Calculated properties

GeSbS (space group Pnna), temperature: 600, bands: hse06, carriers: electrons, doping: 19 by perturbation theory (r²SCAN) => electronic permittivity, as AMSET was given it 8.4
orthorhombic CdSnO3 (space group Pnma), temperature: 300, bands: hse06, carriers: electrons, doping: 19 by perturbation theory (r²SCAN) => electronic permittivity, as AMSET was given it 4.6
cubic ordered Cd0.25Zn0.75S (space group P-43m) by perturbation theory (r²SCAN) => electronic permittivity, as AMSET was given it 5.5
tetragonal Ag2ZnSiTe4 (space group I-42m), temperature: 600, bands: hse06, carriers: holes, doping: 19 by perturbation theory (r²SCAN) => electronic permittivity, as AMSET was given it 9.8
2H-SnS2 by perturbation theory (r²SCAN) => electronic permittivity, as AMSET was given it 6.7
monoclinic SrNiO3 (space group C2/m), temperature: 600, bands: hse06, carriers: electrons, doping: 19 by perturbation theory (r²SCAN+U) => electronic permittivity, as AMSET was given it 8.0